According to r²SCAN, FInO5Se2 [C222_1] has an indium phonon band centre of 168 1/cm, a selenium phonon band centre of 251 1/cm, an oxygen phonon band centre of 426 1/cm and a fluorine phonon band centre of 269 1/cm.